Simulation summary

LaLuO₃/PbSnO₃ heterostructure (substrate: PbSnO₃(001)); a dielectric-dependent hybrid+SOC; hole barrier from the first layer into the second: -0.142 eV; calculated first layer's gap: 6.577 eV; calculated second layer's gap: 3.003 eV
2H-YCuO2 (P63/mmc), at 2.5 GPa; PET-OMat-S (machine-learned potential); mean lattice thermal conductivity at 300 K: 17.26 W/(m K); lattice thermal conductivity across the c axis at 300 K: 15.52 W/(m K); lattice thermal conductivity along the c axis at 300 K: 20.73 W/(m K); mean lattice thermal conductivity at 300 K with a single isotope of each element: 17.40 W/(m K)
Cu2 Sc3 Zn3 (#189); r2SCAN meta-GGA; density of states within about 0.4 eV of the Fermi level: 0.741 states/eV per atom
Al1 Re1 Si1 (#107); SOGGA; volume: 13 Å³/atom